| compound | symmetry | theory | remark | magnetic moment [μB/formula unit] |
|---|---|---|---|---|
| potassium nickel phosphate | Pna21, orthorhombic | r2SCAN+U | - | 0.00 |
| Mo3FeN4 | P2/m, monoclinic | RPBE | another spin order may be lower | 2.96 |
| Mn3Co3Ni4 | P4mm | GGA-PBE | another spin order may be lower | 11.54 |
| Ba2PdNiSb2 | P-6m2, hexagonal | LDA | - | 0.00 |
| Na2Si6O13 | P21, monoclinic | r²SCAN | - | 0.00 |
| CsAg7Bi8F32 | P4/mmm, tetragonal | r2SCAN0 | - | 0.00 |
| Sc6OsTe2 | P-62m | r²SCAN | - | 0.00 |
| La2Al3Sn | Pmm2 | r²SCAN | - | 0.00 |
| MnFe2Si | Fm-3m | WC | other calculations of this phase find no net moment | 3.00 |
| Cs2Ti2O5 | C2/m | r²SCAN | - | 0.00 |
| Ba3BiFeTi3O12 | R3m, rhombohedral | r2SCAN+U | - | 0.00 |
| Pt4AlSi | I41/amd, tetragonal | r²SCAN | - | 0.00 |